Simulation summary

When H5As3O10 (space group P-1) is calculated with r²SCAN+rVV10, the single-crystal elastic constant C24 is -10.3 GPa, the single-crystal elastic constant C25 is -6.3 GPa, the single-crystal elastic constant C26 is -1.8 GPa, the single-crystal elastic constant C34 is 2.0 GPa, the single-crystal elastic constant C35 is -19.4 GPa and the single-crystal elastic constant C36 is -4.4 GPa. We ran r²SCAN+rVV10 on Sr3InO (space group P63/mmc) and found that its saturation magnetization is 0.066 T and its DOS spin polarization at E_F is -30 %. We ran r2SCAN on the (11-20) surface of PdAs2O6 (space group P-31m) (9.8 Å film) and found that its surface electron affinity χ is 6.37 eV. We ran a search for surface states (r²SCAN+rVV10) on ordered GeTe0.875S0.125 (space group R3m) (remark: may differ on a face or cut of like energy; a narrow gap among heavy atoms, without spin-orbit coupling) and found that its theoretical band gap narrowing due to unoccupied surface states is 0.00 eV, its theoretical energy by which filled surface states extend into the bandgap is 0.00 eV and its theoretical portion of the bandgap spanned by surface states is 0.00 eV. When AlNi4Zr5 (space group P4/m) is calculated with r2SCAN, the bare conduction-electron plasma energy E_p is 2.64 eV, the minimum unscreened ħω_p over polarizations is 2.20 eV, the energy of the lowest-lying plasmon is 15.55 eV, the localized surface plasmon resonance quality factor −ε_1/ε_2 at 633 nm is 0.07, the solar absorptance α_s (opaque) is 40 % and the luminous transmittance T_lum for a 10 nm thin film is 21 %. When CrMoAs3 (space group C2/m) is calculated with r2SCAN, the nearest-neighbour As–As distance is 2.44 Å, the Cr–As nearest-neighbor distance is 2.48 Å and the Mo–As nearest-neighbor distance is 2.52 Å. We ran r²SCAN with HSE06 band edges on lithium replacing zinc in ordered Hg0.5Cd0.25Zn0.25S (space group I-42m) (growth conditions giving the lowest defect formation energy) and found that its formation energy with the Fermi level at midgap is 0.41 eV. When Ba2K2TeO6 (space group C2/c) is calculated with r²SCAN0, the enthalpy of formation is -2.13 eV atom⁻¹. We ran HSE06 on MgRb2SiTe4 (space group I-42m) and found that its theoretical minimum direct energy gap is 2.24 eV. We ran r²SCAN+U on VHfO4 (space group P2/c) (600 K) and found that its upper cut-off frequency enclosing 50% of the integrated spectral thermal conductivity κ(ω) for 100 nm grains is 94 cm⁻¹ and its upper cut-off frequency enclosing 90% of the integrated spectral thermal conductivity κ(ω) for 100 nm grains is 493 cm⁻¹. We ran r2SCAN on AlGa2Mg2 (space group P4/mbm) and found that its electric field gradient V_zz at Mg is 0.64 ×10²¹ V/m², its asymmetry parameter η of the Mg EFG tensor is 0.08, its Mg quadrupolar coupling constant C_Q (absolute value) is 3.08 MHz, its highest ν_NQR(Mg) is 0.924 MHz, its electric field gradient V_zz at Al is 2.10 ×10²¹ V/m² and its asymmetry parameter η of the Al EFG tensor is 0.00. We ran r²SCAN+SOC on conduction electrons in SnLaBa2S5 (space group Cmc2_1) (remark: The undoped crystal's own electrons and holes change the coefficient by 10 μV/K or more up to 10²¹ per cm³ at 300 K, up to 10²¹ at 600 K and up to 10²¹ at 900 K, and the second set's often at heavier doping and lower temperature too. Those values, of which some even have their sign reversed, hang on the overlap, and on giving electrons and holes the same relaxation time. r2SCAN can close a real gap. HSE06 gives these bands no gap) and found that its Seebeck coefficient (1e+18 cm⁻³ doping, 900 K) is 6 μV/K, its Seebeck coefficient (1e+19 cm⁻³ doping, 900 K) is 6 μV/K, its Seebeck coefficient (1e+20 cm⁻³ doping, 900 K) is 7 μV/K and its Seebeck coefficient (1e+21 cm⁻³ doping, 900 K) is 15 μV/K. We ran r²SCAN+rVV10 with HSE06 band edges on chlorine replacing oxygen in C19H20O (space group Cmc2_1) and found that its N_unpaired (q = +1) is 0.00, its N_unpaired (q = 0) is 1 and its N_unpaired (q = -1) is 0.00. We ran PBEsol+DMFT at 600 K with a fixed double counting on Mn3Te4 (space group C2/m) (double counting: fixed, bands: pbesol, kelvin: 600) and found that its magnetic-ion share of the DMFT DOS at the gap edge where that share is smaller (0 if gapless or if a wide band sets the gap) is 0.00 % and its mean persistent Mn moment (DMFT) is 3.89 Bohr magnetons. We ran r²SCAN with HSE06 band edges on tin replacing indium in InCaF5 (space group C2/c) and found that its zero-phonon line for hole capture in charge state -1 is 5.33 eV, its structural relaxation energy after a defect of charge -1 captures a hole is 2.17 eV, its average phonon energy ⟨ħω⟩ for hole trapping at a defect of charge -1 is 44 meV, its PL peak position for radiative hole capture by the -1 charge state is 3.16 eV and its emission FWHM at room temperature for hole capture in charge state -1 is 0.87 eV. When C12H17ClN3O6 (space group Fdd2) is calculated with r²SCAN+rVV10, the energy separation to the next valence band of the same spin is 1.47 eV.